| Crystal | Space group | Case | Theory | Remark | Result |
|---|---|---|---|---|---|
| CoP2 | P21/c | electrons | r2SCAN + SOC | The undoped crystal's own electrons and holes change the coefficient by 10 μV/K or more up to 10¹⁹ per cm³ at 600 K and up to 10²⁰ at 900 K, and the second set's often at heavier doping and lower temperature too. Those values, of which some even have their sign reversed, hang on the gap, and on giving electrons and holes the same relaxation time. r2SCAN usually makes a gap too narrow. HSE06 gives these bands a gap of 0.77 eV | highest power factor over relaxation time (300 K) 43 ×10¹⁰ W/(m K² s); highest power factor over relaxation time (600 K) 80 ×10¹⁰ W/(m K² s); highest power factor over relaxation time (900 K) 100 ×10¹⁰ W/(m K² s) |
| BaNiPdSn2 | No. 119 | - | r2SCAN | - | mean interband ε2 from 800 to 2500 nm 18 |
| lanthanum diphosphide (LaP2) | No. 9 | - | HSE06 + SOC | - | undoped conductivity over relaxation time (600 K) 0.00018 ×10¹⁸ per Ω m s; undoped conductivity over relaxation time (900 K) 0.0096 ×10¹⁸ per Ω m s |
| In6O12Te | No. 148 | n-type conduction | HSE06 + SOC | - | Seebeck coefficient at 300 K (doping 1e+18 per cm³) -304 μV/K; Seebeck coefficient at 300 K (doping 1e+19 per cm³) -128 μV/K; Seebeck coefficient at 300 K (doping 1e+20 per cm³) -33 μV/K |
| Pmmn Cu3Al(100) on F-43m AlSb(111)B | - | - | r2SCAN+rVV10 | - | shortest distance across 2.46 Å; interface dipole -0.217 eV |
| Ni2TaAl | Fm-3m | - | r2SCAN+D4 | - | energy of formation -0.47 eV/atom |
| Ag2Se3Sn | No. 44 | - | r2SCAN+rVV10 | - | states at Fermi level with spin-orbit coupling 0.03 per eV per atom |
| BiO8SbSc2 | No. 65 | - | r2SCAN shifted to the HSE06 gap | - | calculated onset above band gap 0.67 eV; onset of direct absorption at 10 per μm 3.67 eV; direct absorption at 589 nm 0.00 per μm; efficiency of an ideal solar cell 0.5 μm thick by direct absorption 5.8 % |
| CdPt4Sc | No. 216 | - | MACE-MPA-0 (machine-learned potential) | - | shear modulus (Hill average) 50.19 GPa; Young's modulus (Hill average) 136.4 GPa; elastic constant C11 209.5 GPa; elastic constant C12 137.1 GPa; elastic constant C44 62.45 GPa; Poisson's ratio (Hill average) 0.359 |
| tetragonal La2BiO2(101) on a hexagonal Li3N(11-20) substrate | - | - | r2SCAN+rVV10 | - | shortest distance across 1.86 Å; interface dipole 0.496 eV |
| BiO3Sb | No. 33 | - | r2SCAN | - | density 7.09 g/cm³; cohesive energy 4.03 eV/atom |
| Mg3Zn5S5Se3 | P3m1 | neutral Se vacancy (site 1 of 3), 64-atom cell | DD-r2SCANH | - | calculated widest gap near the Fermi level 2.906 eV; calculated gap between filled and empty levels 2.906 eV |
| MoV15 | No. 65 | - | r2SCAN | - | states at the Fermi level 1.45 per eV per atom |
| glassy Si0.55K0.23Mg0.22O1.435 | - | - | r2SCAN+rVV10 | a learned potential made the glass | electronic dielectric constant 2.30; static dielectric constant 6.39 |
| LaO9Sr2V3 | No. 12 | - | r2SCAN+U shifted to the HSE06 gap | - | refractive index at long wavelengths 2.71; electronic permittivity 7.36; refractive index at 589 nm 3.21; birefringence at long wavelengths 0.400; birefringence at 589 nm 3.090; onset of direct absorption at 1 per μm 1.70 eV |
| Ba2PdPt | No. 164 | - | r2SCAN | - | bulk modulus 47 GPa |
| karrooite (magnesium dititanate) | No. 63 | point defect Li_Mg | r2SCAN with HSE06 band edges | further charges may be stable | zero phonon line (electron capture at charge 0) 3.52 eV; relaxation energy (electron capture at charge 0) 1.56 eV; mean phonon energy (electron capture at charge 0) 62 meV; lower bound on the Huang Rhys factor (electron capture at charge 0) 25.2; classical barrier to nonradiative capture (electron capture at charge 0) 0.62 eV; emission peak if radiative (electron capture at charge 0) 1.96 eV |
| Ga3LaMg4 | No. 123 | - | r2SCAN | - | plasma energy (a) 4.8 eV; plasma energy (c) 3.5 eV |
| Ba2CaIn2O6 | No. 139 | - | r2SCAN | - | field gradient Vzz (Ba) -7.10 ×10²¹ V/m²; field gradient's asymmetry (Ba) 0.00; quadrupole coupling size (Ba) 40.5 MHz; highest NQR line (Ba) 20.3 MHz; field gradient Vzz (Ca) -0.29 ×10²¹ V/m²; field gradient's asymmetry (Ca) 0.00 |
| Nb11Ru | No. 71 | - | r2SCAN | - | plasma frequency 6.29 eV; rms Fermi velocity 5.05 ×10⁵ m/s; resistivity times mean free path 6.73 ×10⁻¹⁶ Ω m²; lowest plasma frequency 5.58 eV; highest plasma frequency 7.22 eV; resistivity times mean free path along best axis 5.36 ×10⁻¹⁶ Ω m² |
| NiRh9V2 | No. 123 | - | r2SCAN | - | mean Bader basin volume (V) 9.0 Å³; mean Bader basin volume (Ni) 10.6 Å³; mean Bader basin volume (Rh) 14.6 Å³ |
| Ba2Ag2AsP | P-6m2 | - | r2SCAN+rVV10 | - | highest phonon frequency 257 cm-1; highest longitudinal phonon frequency at gamma 231 cm-1; mean phonon frequency 116 cm-1; Debye temperature of the mean phonon frequency 223 K; widest phonon gap 0 cm-1; zero point energy 21.7 meV/atom |
| CNTi2 | No. 166 | - | r2SCAN | - | states at the Fermi level per eV per atom of its element (Ti 3d) 0.54; states at the Fermi level per eV per atom of its element (C 2p) 0.099; states at the Fermi level per eV per atom of its element (N 2p) 0.12 |
| FNpO | No. 59 | - | r2SCAN | - | energy above hull 0.0 meV/atom; cohesive energy 6.53 eV/atom; density 9.76 g/cm³; formation energy with spin-orbit coupling -3.757 eV/atom |